Calculated properties

MnO2 in P63mc, no. 186 / r2SCAN+U+rVV10 / NN Mn–O separation 1.90 Å